Simulation summary

Within DFT-r2SCAN, TaWRe2 in Fm-3m, no. 225 is found to have a volume of the conventional unit cell of 251.8 Å³, a number of formula units Z of 4 and a volume per atom of 15.74 Å³.